| Compound | Symmetry | Functional | Result |
|---|---|---|---|
| orthorhombic Rb₂PtClF₃ | Amm2 | r²SCAN | Rb 4p PDOS per atom integrated over occupied states 6.0; occupied Rb 4p band center relative to the valence band maximum -9.77 eV; Pt 5d PDOS per atom integrated over occupied states 8.4; occupied Pt 5d band center relative to the valence band maximum -1.55 eV; Cl 3p PDOS per atom integrated over occupied states 5.5; occupied Cl 3p band center relative to the valence band maximum -2.85 eV |
| monoclinic YICl | C2/m | r²SCAN+rVV10 | Y 4d PDOS per atom integrated over occupied states 1.9; occupied Y 4d band center relative to the valence band maximum -3.03 eV; I 5p PDOS per atom integrated over occupied states 5.2; occupied I 5p band center relative to the valence band maximum -3.90 eV; Cl 3p PDOS per atom integrated over occupied states 5.4; occupied Cl 3p band center relative to the valence band maximum -5.61 eV |
| ramanite-(Rb) (RbB₅O₆(OH)₄·2H₂O) | - | r²SCAN+rVV10 | O 2p PDOS per atom integrated over occupied states 4.9; occupied O 2p band center relative to the valence band maximum -2.75 eV |
| cubic ordered Mg₁.₅Zn₀.₅Ni | Fd-3m | r²SCAN | Ni 3d PDOS per atom integrated over occupied states 9.1; mean energy of the filled nickel 3d states measured from the Fermi level -1.62 eV; Zn 3d PDOS per atom integrated over occupied states 10; mean energy of the filled zinc 3d states measured from the Fermi level -7.36 eV |
| C6H5Cl2NO | P21/c | r²SCAN+rVV10 | C 2p PDOS per atom integrated over occupied states 2.5; occupied C 2p band center relative to the valence band maximum -5.56 eV; H 1s PDOS per atom integrated over occupied states 0.6; occupied H 1s band center relative to the valence band maximum -6.45 eV; O 2p PDOS per atom integrated over occupied states 4.5; occupied O 2p band center relative to the valence band maximum -4.44 eV |
| monoclinic Ba₈RhPd₂In | P2/m | r²SCAN | Ba 5p PDOS per atom integrated over occupied states 6.0; mean energy of the filled barium 5p states measured from the Fermi level -14.28 eV; Rh 4d PDOS per atom integrated over occupied states 9.1; mean energy of the filled rhodium 4d states measured from the Fermi level -1.77 eV; Pd 4d PDOS per atom integrated over occupied states 9.7; mean energy of the filled palladium 4d states measured from the Fermi level -2.78 eV |
| monoclinic GaTaO₄ | C2/m | r²SCAN | Ga 4s PDOS per atom integrated over occupied states 0.5; occupied Ga 4s band center relative to the valence band maximum -5.62 eV; Ga 4p PDOS per atom integrated over occupied states 0.7; occupied Ga 4p band center relative to the valence band maximum -3.53 eV; Ta 5d PDOS per atom integrated over occupied states 2.3; occupied Ta 5d band center relative to the valence band maximum -3.62 eV |
| triclinic Ba₂As₆O₁₁ | P1 | r²SCAN | O 2p PDOS per atom integrated over occupied states 5.0; occupied O 2p band center relative to the valence band maximum -3.13 eV |
| K3Y3ZrTe8 | R-3m | r²SCAN+rVV10 | Te 5p PDOS per atom integrated over occupied states 4.8; occupied Te 5p band center relative to the valence band maximum -1.92 eV |
| tetragonal C₈H₉F₈N₄NiP | P4/nmm | r²SCAN+rVV10 | N 2p PDOS per atom integrated over occupied states 3.2; occupied N 2p band center relative to the valence band maximum -5.07 eV; H 1s PDOS per atom integrated over occupied states 0.6; occupied H 1s band center relative to the valence band maximum -6.56 eV; F 2p PDOS per atom integrated over occupied states 5.6; occupied F 2p band center relative to the valence band maximum -4.95 eV |
| monoclinic Ba₃In₃Al | C2/m | r²SCAN | Al 3p PDOS per atom integrated over occupied states 2.5; mean energy of the filled aluminum 3p states measured from the Fermi level -2.23 eV |
| tetragonal BaY₂PtO₅ | P4/mbm | r²SCAN | Ba 5p PDOS per atom integrated over occupied states 5.9; occupied Ba 5p band center relative to the valence band maximum -11.77 eV; Y 4d PDOS per atom integrated over occupied states 1.2; occupied Y 4d band center relative to the valence band maximum -3.36 eV; Pt 5d PDOS per atom integrated over occupied states 8.3; occupied Pt 5d band center relative to the valence band maximum -2.55 eV |
| rhombohedral SrAg₄Sb₂ | R-3m | r²SCAN | Ag 4d PDOS per atom integrated over occupied states 9.9; mean energy of the filled silver 4d states measured from the Fermi level -5.11 eV; Sb 5s PDOS per atom integrated over occupied states 1.7; mean energy of the filled antimony 5s states measured from the Fermi level -9.81 eV; Sb 5p PDOS per atom integrated over occupied states 4.4; mean energy of the filled antimony 5p states measured from the Fermi level -2.92 eV |
| monoclinic C₅H₅ClN₂ | P2₁/c | r²SCAN+rVV10 | C 2p PDOS per atom integrated over occupied states 2.7; occupied C 2p band center relative to the valence band maximum -5.61 eV; H 1s PDOS per atom integrated over occupied states 0.6; occupied H 1s band center relative to the valence band maximum -6.87 eV; N 2p PDOS per atom integrated over occupied states 3.9; occupied N 2p band center relative to the valence band maximum -4.86 eV |
| Sr3Ni4Ir2 | C2/m | r²SCAN | Ni 3d PDOS per atom integrated over occupied states 8.9; mean energy of the filled nickel 3d states measured from the Fermi level -1.84 eV; Ir 5d PDOS per atom integrated over occupied states 8.3; mean energy of the filled iridium 5d states measured from the Fermi level -2.71 eV |
| La6CN2 | C2/m | r²SCAN+rVV10 | La 5d PDOS per atom integrated over occupied states 1.9; mean energy of the filled lanthanum 5d states measured from the Fermi level -1.82 eV; La 4f PDOS per atom integrated over occupied states 0.2; mean energy of the filled lanthanum 4f states measured from the Fermi level -1.97 eV; C 2p PDOS per atom integrated over occupied states 2.9; mean energy of the filled carbon 2p states measured from the Fermi level -2.04 eV |
| monoclinic In₃AsTe₃ | Cm | r²SCAN+rVV10 | In 5s PDOS per atom integrated over occupied states 1.1; occupied In 5s band center relative to the valence band maximum -6.42 eV; In 5p PDOS per atom integrated over occupied states 1.7; As 4s PDOS per atom integrated over occupied states 1.5; occupied As 4s band center relative to the valence band maximum -11.23 eV; As 4p PDOS per atom integrated over occupied states 3.7 |
| rhombohedral MgHf₄Te₈ | R-3m | r²SCAN+rVV10 | Hf 5d PDOS per atom integrated over occupied states 2.9; Te 5s PDOS per atom integrated over occupied states 1.8; mean energy of the filled tellurium 5s states measured from the Fermi level -11.83 eV; Te 5p PDOS per atom integrated over occupied states 4.5; mean energy of the filled tellurium 5p states measured from the Fermi level -3.44 eV |
| orthorhombic Cs₂Zn₃SnAs₄ | C222 | r²SCAN+rVV10 | Sn 5p PDOS per atom integrated over occupied states 2.5; As 4s PDOS per atom integrated over occupied states 1.8; occupied As 4s band center relative to the valence band maximum -10.34 eV; As 4p PDOS per atom integrated over occupied states 4.3; occupied As 4p band center relative to the valence band maximum -2.36 eV |
| tetragonal SmAu₂Si₂ | I4/mmm | r²SCAN | Sm 5d PDOS per atom integrated over occupied states 2.3; mean energy of the filled samarium 5d states measured from the Fermi level -3.00 eV; Au 5d PDOS per atom integrated over occupied states 9.6; mean energy of the filled gold 5d states measured from the Fermi level -5.80 eV; Si 3p PDOS per atom integrated over occupied states 3.1; mean energy of the filled silicon 3p states measured from the Fermi level -4.26 eV |
| Ni3Ir2Ga3 | Cmmm | r²SCAN | Ga 4p PDOS per atom integrated over occupied states 2.3; mean energy of the filled gallium 4p states measured from the Fermi level -4.61 eV |
| tetragonal MgPdPtZn | I-4m2 | r²SCAN | Pd 4d PDOS per atom integrated over occupied states 9.6; mean energy of the filled palladium 4d states measured from the Fermi level -3.22 eV; Pt 5d PDOS per atom integrated over occupied states 9.4; mean energy of the filled platinum 5d states measured from the Fermi level -3.32 eV; Zn 3d PDOS per atom integrated over occupied states 10; mean energy of the filled zinc 3d states measured from the Fermi level -7.35 eV |
| orthorhombic Y₄BiAs₂ | Cmcm | r²SCAN+rVV10 | Y 4d PDOS per atom integrated over occupied states 2.0; Bi 6s PDOS per atom integrated over occupied states 1.6; mean energy of the filled bismuth 6s states measured from the Fermi level -11.24 eV; Bi 6p PDOS per atom integrated over occupied states 3.9; mean energy of the filled bismuth 6p states measured from the Fermi level -2.78 eV; As 4s PDOS per atom integrated over occupied states 1.5 |
| tetragonal U₂Cu₂As₃O | P4/nmm | r²SCAN | As 4s PDOS per atom integrated over occupied states 1.5; mean energy of the filled arsenic 4s states measured from the Fermi level -11.23 eV; As 4p PDOS per atom integrated over occupied states 3.6; mean energy of the filled arsenic 4p states measured from the Fermi level -3.35 eV; O 2p PDOS per atom integrated over occupied states 4.6; mean energy of the filled oxygen 2p states measured from the Fermi level -5.72 eV |
| tetragonal Mg₂PdCu | P4/mmm | r²SCAN | Pd 4d PDOS per atom integrated over occupied states 9.7; mean energy of the filled palladium 4d states measured from the Fermi level -3.24 eV; Cu 3d PDOS per atom integrated over occupied states 9.9; mean energy of the filled copper 3d states measured from the Fermi level -3.09 eV |
| Ga3AlN4 | Pm | r²SCAN | N 2p PDOS per atom integrated over occupied states 4.3; occupied N 2p band center relative to the valence band maximum -2.71 eV |
| tetragonal Ta₂MnCoIr₂Zn₂ | P-4m2 | r²SCAN | Ir 5d PDOS per atom integrated over occupied states 8.1; mean energy of the filled iridium 5d states measured from the Fermi level -3.62 eV; Zn 3d PDOS per atom integrated over occupied states 9.9; mean energy of the filled zinc 3d states measured from the Fermi level -7.46 eV |
| C5H5N5O | P21/c | r²SCAN+rVV10 | N 2p PDOS per atom integrated over occupied states 3.5; occupied N 2p band center relative to the valence band maximum -5.32 eV |
| P-Cu₂WS₄ | - | r²SCAN+rVV10 | Cu 3d PDOS per atom integrated over occupied states 9.6; occupied Cu 3d band center relative to the valence band maximum -2.48 eV; W 5d PDOS per atom integrated over occupied states 4.8; S 3p PDOS per atom integrated over occupied states 4.5; occupied S 3p band center relative to the valence band maximum -3.35 eV |
| orthorhombic CaNb₃O₆ | Immm | r²SCAN | Nb 4d PDOS per atom integrated over occupied states 3.1; occupied Nb 4d band center relative to the valence band maximum -4.99 eV; O 2p PDOS per atom integrated over occupied states 4.9; occupied O 2p band center relative to the valence band maximum -6.00 eV |
| tetragonal Ag₂MnGaS₄ | I-4 | r²SCAN | Ga 4p PDOS per atom integrated over occupied states 1.7; S 3p PDOS per atom integrated over occupied states 4.8; mean energy of the filled sulfur 3p states measured from the Fermi level -3.16 eV |
| SrNi2Ga9 | P6/mmm | r²SCAN | Ni 3d PDOS per atom integrated over occupied states 8.8; mean energy of the filled nickel 3d states measured from the Fermi level -3.00 eV; Ga 4s PDOS per atom integrated over occupied states 1.1; mean energy of the filled gallium 4s states measured from the Fermi level -6.61 eV; Ga 4p PDOS per atom integrated over occupied states 2.1; mean energy of the filled gallium 4p states measured from the Fermi level -4.28 eV |